Computed values

Within r2SCAN, CaPt<sub>4</sub>As<sub>6</sub> [C2/c] is found to have an energy above hull of 0.0 meV/atom, a cohesive energy of 4.57 eV/atom, a density of 9.83 g/cm³ and a formation energy with spin-orbit coupling of -0.730 eV/atom. Pb<sub>2</sub>AcAgS<sub>4</sub> [Cmcm] was studied in r2SCAN+rVV10, where its energy above hull equals 55 meV/atom, its cohesive energy equals 4.31 eV/atom, its density equals 7.12 g/cm³ and its formation energy with spin-orbit coupling equals -1.059 eV/atom.